Computed values

## melt-quenched amorphous tin gallium zinc oxide (Sn0.43Ga0.34Zn0.23O1.6)
r2SCAN with HSE06's shift results
remark: a learned potential made the glass
optical constant n at 633 nm: 1.996

## Ca2Ga4InPt3 (space group C222, #21), Ge at the Ga position (Ge(Ga)) (site 1 of 3), 1 in every 12 substituted
r2SCAN+SOC results
average DOS within approximately ±0.4 eV of the Fermi level: 0.428 states/eV per atom

## Ag5InLa12 (space group Immm, #71)
r2SCAN results
μ0M: 0.025 T
spin polarisation P(EF): 0.0 %

## CrF6Zr (space group I4/mmm, #139)
r2SCAN+U results
effective mass of electrons: 9.50 m₀